Simulation summary

1. ordered Rb₀.₅K₁.₅NpSe₃ in #12: r²SCAN+rVV10 shortest Np–Se bond length 2.68 Å, shortest K–Se bond length 3.13 Å, shortest Rb–Se bond length 3.28 Å
2. Rh₄TiCd₃ in #123: AM05 V/N 15 Å³ per atom
3. (100)-oriented Ga₁₂Cs₆Ge₁₃Si₄Sb₅ surface in #216: r²SCAN+rVV10 (remark: perhaps lowered by a distortion) surface energy σ 0.7 J/m2
4. Sn₂Al₂Y₃ in #71: r²SCAN Y 4d PDOS per atom integrated over occupied states 2.1, occupied Y 4d band centre relative to EF -1.70 eV, Al 3p PDOS per atom integrated over occupied states 2.3, occupied Al 3p band centre relative to EF -2.85 eV, Sn 5s PDOS per atom integrated over occupied states 1.2, occupied Sn 5s band centre relative to EF -7.92 eV